Calculated properties

With r2SCAN+rVV10, we obtain for I4/mmm Y2BiO2(001) on P21/c SrNb2O6(010) (remark: this method failed a lab check: work of separation) an interface separation energy of 2.13 J m⁻².
With r2SCAN, we obtain for cubic ScRhPdSn in F-43m a 450 nm reflectance of 40 %, a 550 nm reflectance of 37 %, a 633 nm reflectance of 41 % and a 650 nm reflectance of 45 %.
Calculations on tetragonal PrMn2GeSi in I4mm (double counting: fixed, kelvin: 600) with r2SCAN+DMFT at 600 K with a fixed double counting, paramagnetic (remark: 4f levels left out; 4f moments left out) yield an E_g (DMFT, paramagnetic) of 0.0 eV and a largest instantaneous local magnetic moment along one axis from DMFT of 3.19 μ_B.
With r2SCAN+rVV10, we obtain for triclinic NbBr3F6 in P-1 a main component V_zz of the EFG tensor at Nb of -3.81 ×10²¹ V/m², an EFG asymmetry (Nb) of 0.68, a Nb NQCC (absolute value) of 29.5 MHz and a Nb NQR frequency ν_NQR (highest line) of 4.73 MHz.
With r2SCAN, we obtain for monoclinic La2Ti2O7 (lanthanum dititanate) in C2/m an energy separation between the two highest valence bands of 0.08 eV.
With SevenNet-0 (machine-learned potential), we obtain for tetragonal BaIrNiAs2 in I-4m2 a wavenumber of the lowest-lying optical phonon at the Brillouin zone centre (negative if imaginary) of 47.53 cm-1.
Calculations on Sn on Bi's site in rhombohedral BiAlO3 in R3c (in the growth that favours it most) with r2SCAN with HSE06 band edges yield a midgap formation energy of 1.70 eV.
Calculations on SrPd4As2 in Cmmm with r2SCAN yield a plasma frequency ω_p of 4.15 eV, a root-mean-square Fermi velocity of 5.54 ×10⁵ m/s, a ρ_0λ product of 16.6 ×10⁻¹⁶ Ω m², a minimum unscreened plasma frequency of 4.05 eV, a largest intraband plasma frequency of 4.33 eV and a figure of merit ρλ along the optimal transport axis of 15.2 ×10⁻¹⁶ Ω m².